DFT results

MoNa2O4 (Fd-3m, No. 227) by DFT (PBE) → lattice constant a 9.221 Å [lab value: a = 9.108 Å (spinel, 298 K)]
wolframite-type MoMnO4 by revPBE+D3 (remark: D3 may have made this false) → lattice constant a 4.701 Å, unit cell dimension b 5.729 Å, cell length c 4.954 Å, β angle 90.58 °
Ga9Cr2Ca (P6/mmm, No. 191) by DFT (PBE) → lattice constant a 8.623 Å, cell length c 3.239 Å
TaNbMo2 (P4/mmm), W substituting for Ta, 1 in 8 by DFT (r2SCAN) → lattice constant a 3.213 Å, cell length c 6.433 Å, average of the 8 shortest interatomic distances from the doping site 2.761 Å, per-atom volume change ΔV/V0 -0.311 %